First-principles data

When Ru₅W [No. 189] is calculated with r²SCAN, the volume of the conventional unit cell is 83.22 Å³ and the number of atoms in the cell is 6. When VW [Pm-3m] is calculated with optB88-vdW, the volume of the conventional unit cell (Z = 1) is 29.34 Å³. When Br₃GaLa₃ [No. 221] is calculated with PET-OMAD-S (machine-learned potential), the volume of the conventional unit cell (7 atoms) is 222.3 Å³ and the volume per atom is 31.75 Å³. When MgCdZn3Te5 [R3m] is calculated with BLYP, the volume of the conventional unit cell (hexagonal axes) is 1026 Å³ and the number of formula units Z is 3. When Ti2RuO [Cmcm] is calculated with r²SCAN, the volume of the conventional unit cell is 205.1 Å³ and the number of formula units Z is 4. When Lu₂O₅Ti [No. 12] is calculated with r²SCAN, the volume of the conventional unit cell is 394.6 Å³ and the number of formula units Z is 4. When Ag₂Br₆Te [No. 148] is calculated with r2SCAN+rVV10, the volume of the conventional unit cell (hexagonal axes) is 783.0 Å³ and the number of formula units Z is 3. We ran HSE06 on Hf₂N₆Nb₃W [No. 38] and found that its volume of the conventional unit cell is 257.0 Å³ and its number of formula units Z is 2. We ran RPBE on NTi and found that its volume of the conventional unit cell (Z = 4) is 77.88 Å³. When Co₂Li₁₁N₇ [No. 1] is calculated with r²SCAN, the volume of the conventional unit cell (20 atoms) is 185.2 Å³ and the volume per atom is 9.260 Å³. When InAl2GaPAs3 [Pm] is calculated with PET-OMAD-S (machine-learned potential), the volume of the conventional unit cell (8 atoms) is 187.0 Å³ and the volume per atom is 23.38 Å³. We ran GGA-PBE on BaHf₂O₆Pb [No. 123] and found that its volume of the conventional unit cell is 145.7 Å³ and its number of formula units Z is 1. When AlMg₂NO₂ [No. 36] is calculated with PBE0, the volume of the conventional unit cell (Z = 4) is 272.9 Å³ and the volume per atom is 11.37 Å³. When AsSeW [No. 166] is calculated with r²SCAN, the volume of the conventional unit cell (hexagonal axes) is 369.9 Å³ and the number of formula units Z is 6. We ran r2SCAN+rVV10 on Ca₂N₂Ni [No. 12] and found that its volume of the conventional unit cell is 296.8 Å³ and its number of formula units Z is 4. When Cd₃GdLu₂ [No. 123] is calculated with r²SCAN, the volume of the conventional unit cell (Z = 1) is 150.0 Å³. We ran MACE-MPA-0 (machine-learned potential) on SrLaCu2Sb2 [P-3m1] and found that its volume of the conventional unit cell is 153.6 Å³, its number of formula units Z is 1 and its volume per atom is 25.60 Å³. We ran HSE06 on CaIn₁₅O₄₈SiY₁₅ [No. 1] and found that its volume of the conventional unit cell (80 atoms) is 1016 Å³ and its volume per atom is 12.70 Å³. When CrLi₃N₃Sr [No. 148] is calculated with r²SCAN, the volume of the conventional unit cell (hexagonal axes) is 553.9 Å³, the number of atoms in the cell is 48 and the volume per atom is 11.54 Å³. When S₅TeTi₃ [No. 156] is calculated with r²SCAN, the volume of the conventional unit cell is 193.4 Å³ and the number of formula units Z is 1. We ran r²SCAN on Ga₄MnNi₂ [No. 166] and found that its volume of the conventional unit cell (hexagonal axes) is 287.1 Å³ and its number of atoms in the cell is 21. We ran HSE06 on Ni₅Pt₃Si₄ [No. 121] and found that its volume of the conventional unit cell is 320.4 Å³ and its number of atoms in the cell is 24. We ran HSE06+D3 on smithsonite (CO₃Zn) [No. 167] and found that its volume of the conventional unit cell (hexagonal axes, Z = 6) is 279.0 Å³. We ran r²SCAN on As₄Ca₂Cu₂FeZn [No. 156] and found that its volume of the conventional unit cell (Z = 1) is 197.4 Å³. When AuPdSn [No. 216] is calculated with GGA-PBEsol, the volume of the conventional unit cell (Z = 4) is 246.2 Å³. We ran PET-OMat-S (machine-learned potential) on AlGa₄InP₄Sb₂ [No. 5] and found that its volume of the conventional unit cell (24 atoms) is 590.4 Å³. When O₃SnSr [No. 63] is calculated with rigid-ion Morse (force field), the volume of the conventional unit cell is 266.8 Å³ and the number of atoms in the cell is 20. We ran GGA-PBEsol on Al₄InMn₅ [No. 123] and found that its volume of the conventional unit cell (10 atoms) is 134.3 Å³. We ran r²SCAN on PbMn2F6 [P-31m] and found that its volume of the conventional unit cell (9 atoms) is 139.0 Å³ and its volume per atom is 15.45 Å³. We ran r2SCAN+rVV10 on Br₄Rb₂Zn [No. 62] and found that its volume of the conventional unit cell (Z = 4) is 957.0 Å³. When MgCdSe2 [P-4m2] is calculated with r2SCANh, the volume of the conventional unit cell (4 atoms) is 109.8 Å³. When KLaRbS₃TeY [No. 6] is calculated with HISS, the volume of the conventional unit cell (8 atoms) is 246.6 Å³ and the volume per atom is 30.83 Å³.